When monoclinic NbTaO4 (C2/m) is calculated with DFT (r2SCAN), the r2SCAN-BTE κ_l ∥ a at room temperature is 9.90 W/(m·K), the b-axis lattice thermal conductivity at room temperature from the Boltzmann transport equation with r2SCAN is 14.74 W/(m·K), the c-axis lattice thermal conductivity at room temperature from the Boltzmann transport equation with r2SCAN is 9.51 W/(m·K), the r2SCAN BTE mean free path Λ_50 at 50% thermal conductivity accumulation at room temperature is 59.2 nm, the lattice contribution to the thermal conductivity at room temperature (directional average, single isotope per element, r2SCAN + BTE) is 11.26 W/(m·K) and the τ_4ph⁻¹/τ_tot⁻¹ for heat-carrying modes (r2SCAN-BTE, T = 300 K) is 4.8 %.

When monoclinic Ta3NaO8 (P21/c) is calculated with DFT (r2SCAN), the r2SCAN-BTE κ_l ∥ a at room temperature is 3.16 W/(m·K), the b-axis lattice thermal conductivity at room temperature from the Boltzmann transport equation with r2SCAN is 4.96 W/(m·K), the c-axis lattice thermal conductivity at room temperature from the Boltzmann transport equation with r2SCAN is 2.81 W/(m·K), the r2SCAN BTE mean free path Λ_50 at 50% thermal conductivity accumulation at room temperature is 36.5 nm, the lattice contribution to the thermal conductivity at room temperature (directional average, single isotope per element, r2SCAN + BTE) is 3.59 W/(m·K) and the τ_4ph⁻¹/τ_tot⁻¹ for heat-carrying modes (r2SCAN-BTE, T = 300 K) is 4.9 %.